Simulation summary

- MnO6V2 (P-31m): r2SCAN+U m_e* 4.60 m_0
- Ca2YNpO6 (R3): DFT (r2SCAN) electron DOS effective mass 9.5 m_0, effective density of states for electrons at T = 300 K 7.3e+20 cm^-3, E(next same-spin CB) − E(lowest CB) 0.01 eV, spin splitting between the conduction band edges 0.50 eV, hole effective mass m_h* 36 m_0, DOS effective mass m*_DOS (holes) 16 m_0
- Mo2Mn3Ni (P63/mmc): DFT (r2SCAN) density of states at the Fermi level 0.71 per eV per atom
- N3SrW (C2/m): DFT (r2SCAN) vibrational free energy F_vib at T = 50 K 70 meV per atom, vibrational free energy F_vib at T = 100 K 68 meV per atom, vibrational free energy F_vib at T = 200 K 57 meV per atom, vibrational free energy F_vib at T = 298 K 39 meV per atom, vibrational free energy F_vib at T = 600 K -53 meV per atom, vibrational free energy F_vib at T = 1000 K -228 meV per atom
- Se2Y (P21/c), electron carriers: r2SCAN + SOC (remark: The undoped crystal's own electrons and holes change the coefficient by 10 μV/K or more up to 10¹⁸ per cm³ at 300 K, up to 10¹⁹ at 600 K and up to 10²⁰ at 900 K, and the second set's often at heavier doping and lower temperature too. Those values, of which some even have their sign reversed, hang on the gap, and on giving electrons and holes the same relaxation time. r2SCAN usually makes a gap too narrow. HSE06 gives these bands a gap of 0.54 eV) peak τ-scaled power factor σS²/τ at 300 K 5.8 ×10¹⁰ W/(m K² s), peak τ-scaled power factor σS²/τ at 600 K 19 ×10¹⁰ W/(m K² s), peak τ-scaled power factor σS²/τ at 900 K 33 ×10¹⁰ W/(m K² s)
- Ba2CrO6Sn (I4/mmm): r2SCAN+U basal-plane hole effective mass 8.7 m_0, m_h* (∥ c) 13 m_0
- CoSnSb (F-43m): PET-OMat-S (machine-learned potential) Voigt–Reuss–Hill shear modulus 24.58 GPa, VRH Young's modulus 67.41 GPa, elastic stiffness coefficient c11 154.4 GPa, elastic stiffness coefficient c12 53.52 GPa, elastic stiffness coefficient c44 14.50 GPa, ν_H 0.371
- AlInSc2 (I4/mmm): DFT (r2SCAN) shortest Sc–Al distance 3.07 Å, shortest Sc–In distance 3.07 Å
- Mg2Nb2NiO8 (C2/c): r2SCAN+U B/G ratio 2.19, P-wave velocity V_P 7.17 km s⁻¹, transverse wave speed c_T 3.82 km s⁻¹, mean sound speed 4.27 km s⁻¹, Debye temperature (Θ_D) 573 K, minimum lattice contribution to the thermal conductivity 1.7 W/(m K)
- As2Co2CuO8 (P-1): r2SCAN+U magnitude of the Co quadrupole coupling constant 67.0 MHz, max. NQR freq. (Co) 14.2 MHz, V_zz(As) -4.22 ×10²¹ V/m², quadrupole asymmetry parameter for arsenic 0.16, magnitude of the As quadrupole coupling constant 31.7 MHz, max. NQR freq. (As) 15.9 MHz
- CoPt2 (I4/mmm), (100) surface, 4.0 Å film: DFT (PBEsol) D(E) averaged from about 0.2 eV below to about 0.2 eV above E_F 1.390 states/eV per atom, spin polarization near the Fermi level -53.20 %, maximum local spin moment 2.074 μB
- In4N2PSb (P-4m2): PET-OMAD-S (machine-learned potential) lowest zone-centre optic mode frequency (negative when imaginary) 36.60 cm-1
- B7Ir6LaN7NaPbTe12 (P3): r2SCAN+rVV10 exfoliation energy (E_exf) 27.3 meV/Å^2
- MgSnP2O7 (P-1): DFT (r2SCAN) bulk modulus of elasticity 50.8 GPa
- BaGe2In6 (P4/mmm): DFT (r2SCAN) average Bader volume per Ba atom 27.9 Å^3, average Bader volume per In atom 26.5 Å^3, average Bader volume per Ge atom 27.4 Å^3
- AcLaNa2S4 (P2/m): hybrid DFT (HSE06) calculated E_g (direct) 3.48 eV, calculated energy gap including spin-orbit interaction 3.41 eV, calculated SOC-corrected minimum direct gap 3.46 eV